First-principles data

crystal & space group & method & result \\
\hline
SrYMg6 & Amm2 & r²SCAN & shear modulus 11.8 GPa; Young's modulus 31.8 GPa; Poisson ratio 0.35; density 2.46 g/cm³; hydrostatic bulk modulus 34.0 GPa; universal anisotropy index 5.3 \\
Ca3AuZn2 & P4/mmm & r²SCAN & shear modulus 21.5 GPa; Young's modulus 55.2 GPa; Poisson ratio 0.28; density 5.16 g/cm³; hydrostatic bulk modulus 42.1 GPa; universal anisotropy index 0.45 \\
FeOsO4 & P-421m & r²SCAN & shear modulus 95 GPa; Young's modulus 250 GPa \\
C3H10Cl2N2O4 & P-1 & r2SCAN+rVV10 & shear modulus 7.9 GPa; Young's modulus 20.6 GPa; Poisson ratio 0.30; density 1.76 g/cm³; hydrostatic bulk modulus 16.9 GPa; universal anisotropy index 2.0 \\
InTe2Se & P21/m, #11 & r2SCAN+rVV10 & shear modulus 12.0 GPa; Young's modulus 32.4 GPa; Poisson ratio 0.35; density 6.27 g/cm³; hydrostatic bulk modulus 35.0 GPa; universal anisotropy index 4.8 \\
LaO(O2) & Cmcm, #63 & r²SCAN & shear modulus 38 GPa; Young's modulus 101 GPa \\
In4SnGeS8 & R3m & r2SCAN+rVV10 & shear modulus 6.6 GPa; Young's modulus 19.1 GPa; Poisson ratio 0.45; density 4.45 g/cm³; hydrostatic bulk modulus 60.3 GPa; universal anisotropy index 20 \\
RbErHgCl6 & P312, #149 & r2SCAN+rVV10 & shear modulus 5 GPa; Young's modulus 14 GPa \\